r2SCAN with spin–orbit coupling predicts that holes in Mg(AsF6)2 (space group P-1) (remark: The holes are so heavy that they may hop rather than move in bands, which the calculation assumes) has a maximum PF/τ at 300 K of 6.1 ×10¹⁰ W/(m K² s), a maximum PF/τ at 600 K of 5.9 ×10¹⁰ W/(m K² s) and a maximum PF/τ at 900 K of 5.2 ×10¹⁰ W/(m K² s).
HSE06 with spin–orbit coupling gives holes in monoclinic calcium gallogermanate (space group C2, No. 5) (remark: The holes are so heavy that they may hop rather than move in bands, which the calculation assumes) a maximum PF/τ at 300 K of 6.8 ×10¹⁰ W/(m K² s), a maximum PF/τ at 600 K of 5.3 ×10¹⁰ W/(m K² s) and a maximum PF/τ at 900 K of 5.2 ×10¹⁰ W/(m K² s).
HSE06 with spin–orbit coupling gives holes in wurtzite zinc telluride a maximum PF/τ at 300 K of 4.7 ×10¹⁰ W/(m K² s), a maximum PF/τ at 600 K of 14 ×10¹⁰ W/(m K² s) and a maximum PF/τ at 900 K of 25 ×10¹⁰ W/(m K² s).
r2SCAN with spin–orbit coupling gives holes in triclinic C10H16Li4N2O10 (space group P-1, No. 2) (remark: The holes are so heavy that they may hop rather than move in bands, which the calculation assumes) a maximum PF/τ at 300 K of 3.5 ×10¹⁰ W/(m K² s), a maximum PF/τ at 600 K of 3.5 ×10¹⁰ W/(m K² s) and a maximum PF/τ at 900 K of 3.5 ×10¹⁰ W/(m K² s).
r2SCAN with spin–orbit coupling gives holes in monoclinic Ba3P14 (space group P21/c, No. 14) a maximum PF/τ at 300 K of 7.7 ×10¹⁰ W/(m K² s), a maximum PF/τ at 600 K of 11 ×10¹⁰ W/(m K² s) and a maximum PF/τ at 900 K of 12 ×10¹⁰ W/(m K² s).
r2SCAN with spin–orbit coupling gives holes in grossite calcium dialuminate (remark: The holes are so heavy that they may hop rather than move in bands, which the calculation assumes) a maximum PF/τ at 300 K of 12 ×10¹⁰ W/(m K² s), a maximum PF/τ at 600 K of 11 ×10¹⁰ W/(m K² s) and a maximum PF/τ at 900 K of 10 ×10¹⁰ W/(m K² s).
r2SCAN with spin–orbit coupling gives n-type conduction in cubic NdRh3C (space group Pm-3m, No. 221) (remark: The undoped crystal's own electrons and holes change the coefficient by 10 μV/K or more up to 10²¹ per cm³ at 300 K, up to 10²¹ at 600 K and up to 10²¹ at 900 K, and the second set's often at heavier doping and lower temperature too. Those values hang on the overlap, and on giving electrons and holes the same relaxation time. r2SCAN can close a real gap. In the DFT code and without spin-orbit coupling, HSE06 gives these bands no gap) a maximum PF/τ at 300 K of 0.72 ×10¹⁰ W/(m K² s), a maximum PF/τ at 600 K of 3.0 ×10¹⁰ W/(m K² s) and a maximum PF/τ at 900 K of 6.1 ×10¹⁰ W/(m K² s).
r2SCAN with spin–orbit coupling gives holes in Sn5TeS4 (space group C2/m) (remark: The undoped crystal's own electrons and holes change the coefficient by 10 μV/K or more up to 10¹⁹ per cm³ at 300 K, up to 10¹⁹ at 600 K and up to 10²⁰ at 900 K, and the second set's often at heavier doping and lower temperature too. Those values hang on the gap, and on giving electrons and holes the same relaxation time. r2SCAN can close a real gap. HSE06 gives these bands no gap) a maximum power factor divided by relaxation time at 600 K with a Seebeck coefficient magnitude of at least 100 μV/K of 19 ×10¹⁰ W/(m K² s).